DFT results

Zr6AuSn2 [P-62m] by r2SCAN meta-GGA => cell volume 202.1 Å³, number of atoms in the cell 9
BaCuGa [P2_13] by rev-vdW-DF2 => cell volume 307.3 Å³, number of formula units Z 4
TiSe5 [Cmcm] by r²SCAN+D3(BJ) => cell volume (24 atoms) 579.3 Å³
211 MAX phase Ti2AlC by r2SCAN meta-GGA => cell volume (8 atoms) 110.8 Å³